Simulation summary

Y8C4O3 (C2/m, No. 12)
functional: DFT-r2SCAN
nearest neighbours (Y–C): 2.41 Å
nearest neighbours (Y–O): 2.49 Å